When Na₂CeAg₂S₄ (C2/m, #12) is calculated with r²SCAN, the energy above hull is 31 meV/atom, the cohesive energy is 3.84 eV/atom and the density is 4.36 g/cm³.
We ran r2SCAN+rVV10 on C₆H₁₄ClNO (P2₁, #4) and found that its energy above hull is 124 meV/atom, its cohesive energy is 4.13 eV/atom and its density is 1.30 g/cm³.
When Cs3BeF5 (I4/mcm) is calculated with r²SCAN, the energy above hull is 0.0 meV/atom, the cohesive energy is 4.35 eV/atom and the density is 4.53 g/cm³.
When C₃₂H₃₄ (P1̄, #2) is calculated with r2SCAN+rVV10, the energy above hull is 123 meV/atom, the cohesive energy is 4.98 eV/atom and the density is 1.28 g/cm³.
When CaAu₂(SO₄)₄ (C2/m, #12) is calculated with r²SCAN, the energy above hull is 0.0 meV/atom, the cohesive energy is 4.23 eV/atom, the density is 4.12 g/cm³ and the formation energy with spin-orbit coupling is -1.356 eV/atom.
When AgZnRhF₆ (P3̄1c, #163) is calculated with r²SCAN, the energy above hull is 19 meV/atom, the cohesive energy is 3.60 eV/atom and the density is 5.13 g/cm³.
We ran r2SCAN+U on Na₃Ca₂MoO₆ (C2/m, #12) and found that its energy above hull is 2 meV/atom and its density is 3.74 g/cm³.
When ZrP₂O₆F₂ (P3̄m1, #164) is calculated with r2SCAN+rVV10, the energy above hull is 0.0 meV/atom, the cohesive energy is 5.89 eV/atom and the density is 3.24 g/cm³.